At the r²SCAN level, glassy Ni–W–Zr (67 at.% Ni, 17 at.% W and 16 at.% Zr) (remark: a learned potential made the glass; some cells are partly ordered; this method failed its lab check) shows a total thermal conductivity at 300 K of 5.43 W/(m K), an electronic thermal conductivity at 300 K of 4.76 W/(m K) and a vibrational thermal conductivity at 300 K of 0.68 W/(m K).
According to r2SCAN with spin–orbit coupling, ordered LaSe₁.₇₅S₀.₂₅ (P1) (remark: The undoped crystal's own electrons and holes change the coefficient by 10 μV/K or more up to 10¹⁹ per cm³ at 600 K and up to 10¹⁹ at 900 K, and the second set's often at heavier doping and lower temperature too. Those values hang on the gap, and on giving electrons and holes the same relaxation time. r2SCAN usually makes a gap too narrow) has a undoped conductivity over relaxation time (third, 300 K) of 0.00094 ×10¹⁸ per Ω m s, a undoped conductivity over relaxation time (third, 600 K) of 0.075 ×10¹⁸ per Ω m s and a undoped conductivity over relaxation time (third, 900 K) of 0.39 ×10¹⁸ per Ω m s.
According to r2SCAN+rVV10 with HSE06 band edges, Ta on the Mo site in MoTe₂ (P6̄m2) (Wyckoff position 2h (1/3, 2/3, 0.32)) has a unpaired electrons (charge 0) of 1 and a unpaired electrons (charge -1) of 0.00.
According to GGA-PBEsol, Ag substituting for Nb in NbS (P3m1) (1 in 18) has a density of states within about 0.4 eV of the Fermi level of 0.545 states/eV per atom.
At the r²SCAN level, CaPb₃Te₄ (Pm3̄m) (elements: metals) shows an energy of the cheapest swap of two unlike atoms of 0.16 eV.
At the r2SCAN+rVV10 level, Fm-3m SrF2(110) on Fm-3m CaS(100) shows a work of separation of 0.859 J/m², a shortest distance across of 2.43 Å and an interface dipole of -1.87 eV.
According to HSE06 with spin–orbit coupling, AgO (I4₁/a) has a undoped conductivity over relaxation time (600 K) of 0.0031 ×10¹⁸ per Ω m s and a undoped conductivity over relaxation time (900 K) of 0.095 ×10¹⁸ per Ω m s.
At the r²SCAN level, molybdomenite (PbSeO₃) shows an electrons per atom (filled shells, Pb 6s) of 1.9, a band centre from the valence band top (filled shells, Pb 6s) of -5.57 eV, an electrons per atom (filled shells, Pb 6p) of 0.9, a band centre from the valence band top (filled shells, Pb 6p) of -3.28 eV, an electrons per atom (filled shells, Se 4p) of 2.1 and a band centre from the valence band top (filled shells, Se 4p) of -5.05 eV.
According to r2SCAN+rVV10, Sr₆Bi₂SbP (P2₁/c) has a calculated least direct gap of 0.95 eV and a calculated band gap with spin-orbit coupling of 0.74 eV.
According to r²SCAN, CeIrGeH (P6̄m2) has an interband ε2 (3 eV) of 8.2 and an interband ε2 (5 eV) of 8.2.
According to r2SCAN with spin–orbit coupling, holes in the valence band of Zn₂GeF₆ (P3̄1m) has a Seebeck coefficient at 300 K (doping 1e+18 per cm³) of 574 μV/K, a Seebeck coefficient at 300 K (doping 1e+19 per cm³) of 377 μV/K, a Seebeck coefficient at 300 K (doping 1e+20 per cm³) of 190 μV/K and a Seebeck coefficient at 300 K (doping 1e+21 per cm³) of 63 μV/K.
According to GGA-PBEsol, NaHg₂GaTe₄ (I4̄2m) has a volume of 34.1 Å³ per atom.
At the r2SCAN+rVV10 level, C20H12Ag2O4 (C2/c) shows a mean Bader basin volume (Ag) of 23.2 Å³, a mean Bader basin volume (H) of 6.4 Å³, a mean Bader basin volume (C) of 10.1 Å³ and a mean Bader basin volume (O) of 15.2 Å³.
At the HSE level, CaCoSnO₄ (Imma) shows an electronic permittivity of 3.52, a refractive index of 1.88, a birefringence of 0.071, a reflectance below the gap of 0.093 and an electronic polarisability of 10.1 Å³ per formula unit.
According to r²SCAN, BaLa2O4 (Cmcm) has a mean on site force constant (Ba) of 97 N/m, a mean on site force constant (La) of 183 N/m and a mean on site force constant (O) of 93 N/m.
According to r²SCAN, PdVS₂ (R3̄m) has an interband ε2 (0.5 eV) of 55, an interband ε2 (0.75 eV) of 41, an interband ε2 (1 eV) of 30, an interband ε2 (1.25 eV) of 19, an interband ε2 (1.5 eV) of 15 and an interband ε2 (2 eV) of 14.
According to HSE, Li₃MnU₃S₈ (R3̄m) has a calculated band gap of 0.64 eV.
At the DD-RSH-CAM level, As on the Te site in alpha-GeTe (R3m) shows a transition level above valence band (0/-1) of 0.00 eV and a transition level below conduction band (0/-1) of 0.56 eV.
At the r2SCAN+U level, a (021)-oriented SrNiRuO₆ surface (C2) (terminated by O over O and Ni) shows a work function of 5.89 eV.
At the PET-OMat-S (machine-learned potential) level, Ti6C5 (C2/m) shows a lowest optical phonon at the zone centre (negative if imaginary) of 259.9 cm⁻¹.
According to r2SCAN with HSE06 band edges, Pb on the Bi site in LuBiO₃ (Pnma) (in the growth regime where the defect forms most readily) has a formation energy with Fermi level at valence band top (charge 0) of 0.84 eV and a formation energy with Fermi level at valence band top (charge -1) of 1.79 eV.
At the MACE-MPA-0 (machine-learned potential) level, a (010)-oriented CuGa₂AsSe₂ surface (Cmc2₁) (3.4 Å slab) shows a surface energy of 0.28 J/m².
According to r2SCAN+rVV10, Ba on the La site (20-fold site) in LaCo₄B (P6/mmm) (site fraction 1/6) has a density of states within about 0.4 eV of the Fermi level of 0.793 states/eV per atom, a spin polarisation near the Fermi level of -54.99 %, a net spin moment of the cell of 25.46 μB and a largest spin moment on one atom of 1.952 μB.
According to r²SCAN, CaAgP (P2₁/m) has an elastic constant (C11) of 128 GPa, an elastic constant (C12) of 43.5 GPa, an elastic constant (C13) of 42.6 GPa, an elastic constant (C22) of 138 GPa, an elastic constant (C23) of 47.6 GPa and an elastic constant (C33) of 125 GPa.